Calculated properties

## YHfRu2 (No. 123)
AM05 results
volume of the conventional unit cell (Z = 1): 70.69 Å³
volume per atom: 17.67 Å³